First-principles data

BaSe(100) [Fm-3m]/ZnO(10-10) [P63mc] / r2SCAN+rVV10 / work of separation 0.898 J/m^2 / shortest interatomic distance across the interface 2.47 Å / interfacial dipole energy -1.38 eV
SrLa2Zn3 (space group P4/mmm, no. 123) / r2SCAN+SOC / DOS near E_F (about ±0.2 eV) 0.758 states/eV per atom
Ag3Mg2F7 (space group I4/mmm), at 16 GPa / HSE06+BSE / lowest direct exciton binding energy 1.079 eV / reflectance at 589 nm 6.244 % / real part of the complex refractive index at 589 nm 1.666
Ag2ZrCl6 (space group R-3, no. 148) / rev-vdW-DF2 / cell volume per atom 24.2 Å³/atom
Ba4ZrRu3O12 (space group R-3m) / r2SCAN / convex hull distance ΔE_hull 0.0 meV atom⁻¹ / cohesion energy 5.79 eV atom⁻¹ / density 6.70 g cm⁻³
Fe80B13Si7 metallic glass / r2SCAN (remark: a learned potential made the glass) / harmonic heat capacity at 500 K 0.494 kJ/(kg K) / harmonic heat capacity at 600 K 0.502 kJ/(kg K)
WIr2Pt2 (space group P4/n, no. 85), 2 + 2 superlattice / PET-OMat-S (machine-learned potential) / B_0 286 GPa
MnPd14Au (space group P4/mmm) / r2SCAN / lattice parameter along the a axis 5.527 Å / c 7.903 Å
AlSiO3 (space group P-31m, no. 162), electrons as charge carriers / HSE06 + spin-orbit coupling / peak relaxation-time-normalized power factor at 300 K 36 ×10¹⁰ W/(m K² s) / peak relaxation-time-normalized power factor at 600 K 51 ×10¹⁰ W/(m K² s) / peak relaxation-time-normalized power factor at 900 K 57 ×10¹⁰ W/(m K² s)
chalcopyrite-ordered In0.5Ga0.5As, In antisite on the Ga site, in the growth that favours it most / r2SCAN+rVV10 with HSE06 band edges / midgap formation energy 0.08 eV
MgTiRh (space group P4/nmm) / r2SCAN / Ti 3d electron count per atom (filled states) 2.9 / DOS-weighted average of E − E_F over occupied Ti 3d states -1.68 eV / Rh 4d electron count per atom (filled states) 8.5 / DOS-weighted average of E − E_F over occupied Rh 4d states -2.93 eV
Li6CrF12 (space group R-3, no. 148) / r2SCAN / valence-band separation E_v1 − E_v2 0.00 eV
Ta2Mn3Fe (space group R-3m, no. 166) / r2SCAN / nearest-neighbour Mn–Fe distance 2.43 Å / nearest-neighbour Ta–Mn distance 2.85 Å
ThB4O8 (space group C2/c) / r2SCAN (remark: without LO-TO splitting) / top zone-centre optical mode 1192 cm-1
PbBiNpO6 (space group P42nm, no. 102) / r2SCAN shifted to the HSE06 gap / n(0) 2.25 / high-frequency dielectric constant ε_∞ 5.06 / real part of the complex refractive index at 589 nm 2.38 / double refraction at long wavelengths 0.096 / Δn(589 nm) 0.088 / direct optical absorption onset E_onset at 1 μm⁻¹ 3.04 eV
Sc3Co2Ga (space group P4/mmm, no. 123), -3.6% uniaxial strain along [001], other dimensions held / HSE06 / wavenumber of the lowest-lying optical phonon at the Brillouin zone centre (negative if imaginary) 120.8 cm-1